First-principles data

PBEsol on HSE06 bands + SOC run on InAl2As3 [I-4m2] finished: electron mobility averaged over all directions at 300 K = 3273 cm2/V·s, μe,ab (300 K) = 3292 cm2/V·s, μe,∥c (300 K) = 3235 cm2/V·s, p-type carrier mobility at 300 K (orientational average) = 285.1 cm2/V·s, basal-plane μp at 300 K = 318.9 cm2/V·s, hole mobility parallel to c at T = 300 K = 217.7 cm2/V·s
PBEsol on HSE06 bands + SOC run on Al3P2As [P3m1], ε_biax = +1.5% in the (0001) plane finished: electron mobility averaged over all directions at 300 K = 465.4 cm2/V·s, mean electron mobility in the plane of strain at 300 K = 499.4 cm2/V·s, out-of-plane electron mobility at 300 K under in-plane strain = 397.3 cm2/V·s, p-type carrier mobility at 300 K (orientational average) = 117.6 cm2/V·s, average hole mobility in the strained plane at 300 K = 144.9 cm2/V·s, hole mobility perpendicular to the strained plane at 300 K = 63.10 cm2/V·s
PBEsol on HSE06 bands + SOC run on MgZnO2 [P3m1], ε_biax = +2% in the (0001) plane finished: electron mobility averaged over all directions at 300 K = 152.4 cm2/V·s, mean electron mobility in the plane of strain at 300 K = 180.6 cm2/V·s, out-of-plane electron mobility at 300 K under in-plane strain = 96.06 cm2/V·s
PBEsol on HSE06 bands + SOC run on tetragonal silicon disulfide [I-42d], ε_biax = -0.8% in the (100) plane finished: electron mobility averaged over all directions at 300 K = 136.6 cm2/V·s, mean electron mobility in the plane of strain at 300 K = 142.5 cm2/V·s, out-of-plane electron mobility at 300 K under in-plane strain = 124.8 cm2/V·s, p-type carrier mobility at 300 K (orientational average) = 25.54 cm2/V·s, average hole mobility in the strained plane at 300 K = 27.60 cm2/V·s, hole mobility perpendicular to the strained plane at 300 K = 21.42 cm2/V·s